Si substituting for Sb (next to 4 Se and 2 Te) in Bi4Sb2Se4Te5 in P1 (1 in 4) was studied in HSE06+D3(BJ), where its calculated HOMO-LUMO energy gap ΔE$_{HL}$ equals 0.000 eV. HgZn$_{3}$O$_{4}$ in Pmn2$_{1}$ was studied in M06-2X, where its calculated HOMO-LUMO energy gap ΔE$_{HL}$ equals 4.531 eV. Within GFN1-xTB (tight binding), a neutral V$_{\mathrm{Ge}}$ center (next to 3 Ge and 1 Si) in SiGe in Imm2 (32-atom cell) is found to have a calculated HOMO-LUMO energy gap ΔE$_{HL}$ of 0.000 eV. Within HSE06, a neutral As vacancy (site 2 of 6) in In2Ga5As6Sb in Imm2 (28-atom cell) (remark: doubtful: the moment doesn't fit the electron count, so bands are partly filled on this k-mesh) is found to have a calculated HOMO-LUMO energy gap ΔE$_{HL}$ of 0.000 eV, a net spin magnetisation per cell of 0.750 μ_B and a largest single-site spin moment (m$_{max}$) of 0.129 μ_B. Within PBEsol, RbSnBi in P6$_{3}$mc is found to have a calculated HOMO-LUMO energy gap ΔE$_{HL}$ of 0.158 eV. In$_{5}$AlP$_{5}$Sb in P3m1 was studied in r2SCAN, where its calculated HOMO-LUMO energy gap ΔE$_{HL}$ equals 0.000 eV. A Ge$_{\mathrm{As}}$ center in Th3P4-type Th$_{3}$As$_{4}$ (1 in 16) was studied in HSE06, where its calculated HOMO-LUMO energy gap ΔE$_{HL}$ equals 0.000 eV. A Dy$_{\mathrm{Gd}}$ center in orthorhombic gadolinium aluminate (25% Dy) was studied in HSE06, where its calculated HOMO-LUMO energy gap ΔE$_{HL}$ equals 6.120 eV, its net spin magnetisation per cell equals 26 μ_B and its largest single-site spin moment (m$_{max}$) equals 6.847 μ_B. Within HSE06+D3(BJ), Mo substituting for Ga in GaS in R-3m (1 in 14) is found to have a calculated HOMO-LUMO energy gap ΔE$_{HL}$ of 1.178 eV, a net spin magnetisation per cell of 1 μ_B and a largest single-site spin moment (m$_{max}$) of 0.816 μ_B. Sb substituting for Ge (site 2 of 4) in SnSi2Ge3 in P-4m2 (1 in 12) was studied in r2SCAN, where its calculated HOMO-LUMO energy gap ΔE$_{HL}$ equals 0.000 eV. A Sb$_{\mathrm{Sn}}$ center in SnGe$_{6}$Si in Pm (1 in 4) was studied in PBEsol, where its calculated HOMO-LUMO energy gap ΔE$_{HL}$ equals 0.000 eV. Cl4F2K2Ru in C2/m, monoclinic was studied in N12, where its calculated HOMO-LUMO energy gap ΔE$_{HL}$ equals 0.156 eV.